- Pb$_{4}$SnSe$_{3}$Te$_{2}$ (R3m): optB88-vdW unit cell volume (hexagonal axes) 980.1 Å³, number of formula units Z 3
- HfGeSi (Cmcm): optB86b-vdW cell volume V 204.2 Å³, number of atoms in the cell 12, volume per atom 17.02 Å³
- RbKSr$_{2}$Sb$_{2}$ (P4mm): PET-OMat-S (machine-learned potential) unit cell volume 273.7 Å³, number of formula units Z 1
- RaTcI6 (R-3m): r²SCAN+rVV10 unit cell volume (hexagonal axes, Z = 3) 956.9 Å³, volume per atom 39.87 Å³
- LaZn$_{5}$ (P6/mmm): r2SCAN unit-cell volume (Z = 1) 107.1 Å³
- RbBrF (I4/mmm): N12 unit cell volume (Z = 4) 324.5 Å³
- In$_{4}$NP$_{3}$ (R3m): r2SCAN unit cell volume (hexagonal axes, Z = 3) 554.1 Å³
- Hg2SSe (P3m1): PBEsol conventional cell volume 109.0 Å³, number of formula units Z 1, volume per atom 27.25 Å³
- Sr$_{5}$Nb$_{2}$O$_{10}$ (Cmc2$_{1}$): r²SCANh volume of the unit cell 1042 Å³, number of atoms in the cell 68
- MgGeN$_{2}$ (P3m1): LDA volume of the unit cell 46.72 Å³, number of atoms in the cell 4, volume per atom 11.68 Å³
- rock-salt CaSe: PBEsol unit cell volume (Z = 4) 202.9 Å³
- Mo$_{5}$Al (C2/m): EAM (force field) cell volume 190.5 Å³, number of atoms in the cell 12, volume per atom 15.88 Å³
- B2 ScIr (Pm-3m): optB86b-vdW unit cell volume (2 atoms) 32.94 Å³, volume per atom 16.47 Å³
- PtAs (P63/mmc): PET-MAD-S 1.6 (machine-learned potential) unit cell volume 71.00 Å³, number of formula units Z 2
- Sr$_{2}$HfTiO$_{6}$ (Amm2): PBEsol unit cell volume 258.9 Å³, number of atoms in the cell 20
- Li$_{3}$(SO$_{4}$)Br (P6$_{3}$mc): r2SCAN unit cell volume (Z = 2) 240.5 Å³
- Sr$_{2}$NiO$_{4}$ (I4/mmm): PET-OMat-S (machine-learned potential) unit cell volume (14 atoms) 188.4 Å³
- CrSeCl (P2$_{1}$3): PBE unit cell volume (Z = 4) 234.6 Å³
- double perovskite MoFePb2O6: r2SCAN cell volume V (Z = 4) 502.5 Å³, volume per atom 12.56 Å³
- Ac3BiS3 (R3c): r²SCAN+rVV10 unit-cell volume (hexagonal axes, Z = 6) 1223 Å³
- Mg$_{3}$HgZn$_{2}$S$_{6}$ (Cm): PET-OMAD-S (machine-learned potential) conventional cell volume (Z = 2) 523.6 Å³
- anti-CdCl2-type Cs$_{2}$O: MS2 cell volume V (hexagonal axes, Z = 3) 315.1 Å³
- La$_{5}$YAu$_{4}$Ag$_{2}$ (I4mm): r²SCAN+SOC conventional cell volume 633.4 Å³, number of atoms in the cell 24
- Ta (Im-3m): optB86b-vdW conventional cell volume (2 atoms) 35.91 Å³
- Ca$_{4}$NiO$_{6}$ (R-3c): r2SCAN conventional cell volume (hexagonal axes) 793.3 Å³, number of formula units Z 6
- AlIn$_{2}$Ga$_{3}$N$_{6}$ (Cm): MACE-MPA-0+D3(BJ) (machine-learned potential) conventional cell volume 300.3 Å³, number of atoms in the cell 24
- zinc-blende CdTe (F-43m): AM05 volume of the unit cell (Z = 4) 281.4 Å³
- PbCl2 (P63mc): rVV10 conventional cell volume 173.4 Å³, number of formula units Z 2, volume per atom 28.89 Å³
- Ga$_{5}$Cr$_{3}$O$_{12}$ (I2$_{1}$3): r²SCAN+U unit-cell volume 799.2 Å³, number of atoms in the cell 80
- InGaSc2O6 (Cm): PBE unit cell volume 246.1 Å³, number of formula units Z 2
- AgAuTe2 (P3m1): r2SCAN unit-cell volume (4 atoms) 121.0 Å³
- HgCdTe$_{2}$ (Cmmm): r²SCAN+rVV10 unit cell volume 585.0 Å³, number of atoms in the cell 16, volume per atom 36.56 Å³